According to r2SCAN, trigonal TiReTc [P3̄m1] has a conventional cell volume (6 atoms) of 88.38 Å³. At the r²SCAN+D4 level, InGaPAs [Pmm2] shows a unit cell volume of 95.63 Å³ and a number of atoms in the cell of 4. At the PBEsol level, rhombohedral Al₅Ga₂P₆As [R3m] shows a unit cell volume (hexagonal axes, 42 atoms) of 869.6 Å³. According to PBEsol, rhombohedral Ca₂Pt₃Ag [R3̄m] has a cell volume (hexagonal axes, 18 atoms) of 339.1 Å³. According to PBEsol, rhombohedral In₆GaP₂Sb₅ [R3m] has a unit cell volume (hexagonal axes, Z = 3) of 1307 Å³ and a volume per atom of 31.13 Å³. According to AM05, cubic Si₄Ge₃C [P4̄3m] has a unit-cell volume (8 atoms) of 143.3 Å³ and a volume per atom of 17.91 Å³. At the r²SCAN-L level, W3Mo5 [P4/mmm] shows a unit cell volume of 127.3 Å³ and a number of atoms in the cell of 8. At the r2SCAN level, hexagonal SrPdAs [P6₃/mmc] shows a cell volume (Z = 2) of 142.3 Å³ and a volume per atom of 23.72 Å³. At the LDA level, GaSe [C2/m] (remark: doubtful: it relaxed to a cell whose proportions differ from the given one's by over 8%) shows a unit-cell volume (8 atoms) of 183.8 Å³. According to r2SCAN, B2 ZnTi [Pm-3m] has a cell volume of 30.44 Å³, a number of atoms in the cell of 2 and a volume per atom of 15.22 Å³. According to r2SCAN, hexagonal Sc₅Rh₂ [P6₃/mmc] has a cell volume (28 atoms) of 561.4 Å³. At the PBEsol level, tetragonal PbMgSSe [P4/mmm] shows a volume of the unit cell of 93.91 Å³ and a number of atoms in the cell of 4. According to r2SCAN, rhombohedral europous carbonate [R3m] has a unit cell volume (hexagonal axes, Z = 3) of 190.1 Å³. According to r²SCAN+rVV10, orthorhombic BaGe₂PN₅ [Pna2₁] has a unit cell volume (Z = 4) of 476.3 Å³ and a volume per atom of 13.23 Å³. According to r2SCAN, CsCl-type ruthenium monoaluminide has a volume of the unit cell (2 atoms) of 26.53 Å³ and a volume per atom of 13.26 Å³. According to GFN1-xTB (tight binding), trigonal GaAl₂As₃ [P3m1] has a cell volume V of 269.2 Å³, a number of formula units Z of 2 and a volume per atom of 22.43 Å³. According to r2SCAN, rhombohedral Zn₈Se₄Te₃S [R3m] has a cell volume (hexagonal axes, 48 atoms) of 1173 Å³. According to r2SCAN, NiSe [Cmcm] has a volume of the conventional unit cell of 121.6 Å³ and a number of atoms in the cell of 8. According to PBE, Fe3O5 [Amm2] has a unit-cell volume of 350.7 Å³, a number of atoms in the cell of 32 and a volume per atom of 10.96 Å³. According to PBE, rhombohedral potassium tantalum oxide [R3m] has a unit-cell volume (hexagonal axes) of 196.2 Å³ and a number of formula units Z of 3. At the PBEsol level, cubic SnCuGe [F4̄3m] shows a unit cell volume of 231.0 Å³ and a number of atoms in the cell of 12. At the r²SCAN+U level, rhombohedral CoPtGa₂O₆ [R3̄m] shows a unit cell volume (hexagonal axes, 30 atoms) of 342.9 Å³ and a volume per atom of 11.43 Å³. At the HSE06 level, Te8S [C2] shows a unit cell volume (Z = 2) of 643.0 Å³. According to MACE-MPA-0 (machine-learned potential), Co3NiCu2 [Pm] has a unit-cell volume (Z = 1) of 67.64 Å³.